DFT results

Q: What does r²SCAN+rVV10 give for amorphous Zr50Bi40Ti10 oxide (remark: a learned potential made the glass)?
A: The harmonic specific heat at 100 K is 0.153 J/(g K), the harmonic specific heat at 150 K is 0.223 J/(g K), the harmonic specific heat at 200 K is 0.275 J/(g K), the harmonic specific heat at 250 K is 0.313 J/(g K), the harmonic specific heat at 300 K is 0.340 J/(g K) and the harmonic specific heat at 400 K is 0.373 J/(g K).

Task: estimate the r²SCAN result for Ba₃Pt₂ZrO₉ in No. 194 (calculated at 300 K).
Answer: median heat-carrier MFP 20 nm, median group velocity of heat-carrying phonons 2.6 km s⁻¹ and κ-weighted median phonon relaxation time 6.8 ps

Q: What does optB86b-vdW give for AsTeSe in No. 1?
A: The calculated E_gap is 0.21 eV.

Q: What does r²SCAN+U give for Mg3Cr3O8 in R-3m?
A: The bare plasma frequency ω_pl is 0.56 eV, the Fermi velocity v_F (rms) is 1.10 ×10⁵ m/s, the ρ_0λ product is 193 ×10⁻¹⁶ Ω m², the lowest Drude plasma frequency is 0.53 eV, the Drude plasma energy (maximum over directions) is 0.60 eV and the resistivity scaling figure of merit ρλ for the best axis is 155 ×10⁻¹⁶ Ω m².

Q: What does r²SCAN+D3(BJ) give for Hf3PtS4Te4 in P2/m (+1% biaxial strain in the (100) plane)?
A: The DOS near E_F (about ±0.4 eV) is 0.247 states/eV per atom, the elastic strain energy is 1.826 meV/atom and the mean in-plane normal stress in the tension-positive convention is 1.124 GPa.

Q: What does r²SCAN give for Pd₆Cu₅Sb in No. 65?
A: The bare plasma frequency ω_pl is 4.81 eV, the Fermi velocity v_F (rms) is 6.60 ×10⁵ m/s, the ρ_0λ product is 14.8 ×10⁻¹⁶ Ω m², the lowest Drude plasma frequency is 4.06 eV, the Drude plasma energy (maximum over directions) is 5.63 eV and the resistivity scaling figure of merit ρλ for the best axis is 11.5 ×10⁻¹⁶ Ω m².

Task: estimate the HSE06 + SOC result for Sb₂Te₂S in No. 166.
Answer: S (undoped, τ ∝ 1/DOS, 600 K) -62 uV/K and S (undoped, τ ∝ 1/DOS, 900 K) -58 uV/K

Task: estimate the r²SCAN shifted to the HSE06 gap + SOC result for In2PoS2 in I41md.
Answer: calculated absorption onset relative to the band gap 0.06 eV, E_onset (direct absorption, α = 10/μm) 2.61 eV, absorption coefficient at 589 nm from direct transitions 3.2 per μm and maximum theoretical PV efficiency for a 0.5-micrometer-thick absorber (direct absorption only) 25.0 %

Q: What does r²SCAN+rVV10 give for P6222 NbSi2(10-10) on Pm-3m SrTiO3(110) (remark: this method failed a lab check: work of separation)?
A: The work of separation (WoS) is 1.76 J/m2.

Task: estimate the r²SCAN result for La₂MnRh₃Sb₄ in No. 115.
Answer: electric field gradient (EFG) V_zz at lanthanum nuclei 2.19 ×10²¹ V/m², η_Q(La) 0.71, magnitude of e²qQ/h at the La site 10.9 MHz, highest La NQR frequency 2.21 MHz, electric field gradient (EFG) V_zz at manganese nuclei -0.21 ×10²¹ V/m² and η_Q(Mn) 0.00

Task: estimate the r²SCAN result for BaLa₂In₂ in No. 127.
Answer: bare plasma frequency ω_pl 2.53 eV, Fermi velocity v_F (rms) 2.67 ×10⁵ m/s, ρ_0λ product 23.9 ×10⁻¹⁶ Ω m², lowest Drude plasma frequency 1.75 eV, Drude plasma energy (maximum over directions) 3.62 eV and resistivity scaling figure of merit ρλ for the best axis 12.8 ×10⁻¹⁶ Ω m²

Task: estimate the r²SCAN + SOC result for MnGa₂MoO₈ in No. 65.
Answer: magnetocrystalline anisotropy constant 0.066 MJ/m³ and magneto-crystalline anisotropy energy E_MCA 0.050 meV per magnetic atom

Q: What does r²SCAN give for Mn2Pt in Immm?
A: The magnetic moment is 0.00 μ_B/atom.

Task: estimate the r²SCAN result for half-Heusler HoNiSb.
Answer: shear modulus of elasticity 64.9 GPa, Young's modulus E 161 GPa, negative ratio of transverse to axial strain 0.24, ρ 9.23 g/cm3, modulus of hydrostatic compression 102 GPa and A^U 0.19

Task: estimate the r²SCAN + SOC result for AgCuS in No. 62 (remark: The undoped crystal's own electrons and holes change the coefficient by 10 μV/K or more up to 10¹⁸ per cm³ at 600 K and up to 10¹⁹ at 900 K, and the second set's often at heavier doping and lower temperature too. Those values, of which some even have their sign reversed, hang on the gap, and on giving electrons and holes the same relaxation time. r2SCAN usually makes a gap too narrow).
Answer: intrinsic thermopower at 600 K -34 uV/K and intrinsic thermopower at 900 K -74 uV/K

Task: estimate the r²SCAN+rVV10 result for Ni₅AlTe₂ in No. 139.
Answer: 3d-projected local density of states at the Fermi level per eV per nickel atom 0.38, 3p-projected local density of states at the Fermi level per eV per aluminum atom 0.098, 5s-projected local density of states at the Fermi level per eV per tellurium atom 0.004 and 5p-projected local density of states at the Fermi level per eV per tellurium atom 0.37

Task: estimate the SevenNet-0 (machine-learned potential) result for a neutral S self-interstitial in TaW₃S₇Se in No. 8 (24-atom supercell, referenced to the pure elements) (remark: doubtful: it includes the strain energy of another functional's geometry).
Answer: defect formation energy 3.04 eV

Q: What does MACE-MPA-0 (machine-learned potential) give for the (010) surface of orthorhombic Cu2GeSe3 in Imm2 (11.7 Å film)?
A: The E_surf is 0.29 J/m2.

Task: estimate the HSE06 result for a Se-on-Si antisite in olivine-type Mg₂SiSe₄.
Answer: (2+/+) double donor level above the valence band 0.17 eV, (2+/+) double donor level below the conduction band 2.89 eV, (+/0) donor level above the valence band 0.73 eV, (+/0) donor level below the conduction band 2.34 eV, (0/-) acceptor level above the valence band 1.66 eV and (0/-) acceptor level below the conduction band 1.41 eV

Task: estimate the r²SCAN result for Fe₄Pt₄Ni in No. 139.
Answer: DOS near E_F (about ±0.2 eV) 0.750 states/eV per atom, spin polarisation in the vicinity of the Fermi level -62.08 %, elastic tensor component C11 205.3 GPa, elastic tensor component C12 259.1 GPa, elastic tensor component C13 182.0 GPa and elastic tensor component C33 238.6 GPa

Task: estimate the HSE06 result for In replacing Hf in amorphous HfO₂ (site-to-site average) (remark: this method missed its lab check; a learned potential made the glass; only 1 of 6 sites gave a value).
Answer: E_vert(-1→0) referenced to the valence band maximum -0.03 eV and vertical CTL (-1 → 0) depth from the CBM 5.78 eV

Q: What does HSE06 give for Ca4SbS2 in Cmcm?
A: The calculated E_gap is 0.71 eV.

Task: estimate the revTPSS result for ScPd₄Ga₃ in No. 146.
Answer: heat of formation -0.82 eV per atom

Q: What does r²SCAN+rVV10 give for the fluorite-structured CaF₂(111)/Sb(0001) interface (remark: this method failed a lab check: a work of adhesion's change between two substrates)?
A: The interfacial cleavage energy is 0.20 J/m2, the min(W_sep, 2γ_metal) is 0.20 J/m2 and the θ_c is 109 deg.